First-principles data

TlNiAlF6 (space group P312), +3.6% biaxial strain in the (0001) plane by PBEsol+SOC => highest spin moment of any atom 1.676 Bohr magnetons, largest magnitude of the atomic orbital moment μL 0.189 Bohr magnetons
C6H18O8P2Zn (space group C2/c) by r²SCAN+rVV10 => Vzz(Zn) -1.66 ×10²¹ V/m², EFG asymmetry (Zn) 0.18, magnitude of CQ(Zn) 4.89 MHz, highest-frequency Zn NQR line 1.46 MHz, Vzz(P) -4.07 ×10²¹ V/m², EFG asymmetry (P) 0.80
infinite-layer SrCuO2 (space group P4/mmm), +2.25% uniaxial strain along [100] by HSE06 hybrid DFT => softest optical mode frequency at q = 0 (negative if unstable) 146.0 cm^-1
Ga2GeO4 (space group Ama2), p-type conduction by HSE06 with spin–orbit coupling => S (300 K, doping 1e+18 cm⁻³) 698 uV/K, S (300 K, doping 1e+19 cm⁻³) 500 uV/K, S (300 K, doping 1e+20 cm⁻³) 305 uV/K, S (300 K, doping 1e+21 cm⁻³) 126 uV/K
HgS (space group R3m) by TASK (remark: doubtful) => threshold energy for strong absorption (10 per micrometer) 2.206 eV
Ti6Co2Ni (space group Fmmm) by r2SCAN meta-GGA => 11 component of the elastic stiffness tensor in Voigt notation 232 GPa, 12 component of the elastic stiffness tensor in Voigt notation 104 GPa, 13 component of the elastic stiffness tensor in Voigt notation 99.8 GPa, 22 component of the elastic stiffness tensor in Voigt notation 203 GPa, 23 component of the elastic stiffness tensor in Voigt notation 104 GPa, 33 component of the elastic stiffness tensor in Voigt notation 233 GPa
NbRhSe4 (space group Pmn21) by r²SCAN+rVV10 => average Bader volume of Rh 14.9 Å³, average Bader volume of Nb 12.8 Å³, average Bader volume of Se 25.7 Å³
YTaN2 (space group R-3m), lutetium replacing yttrium, 1 in 7 by r2SCAN meta-GGA => electronic DOS in a window of about ±0.4 eV centered on the Fermi energy 0.320 states/eV per atom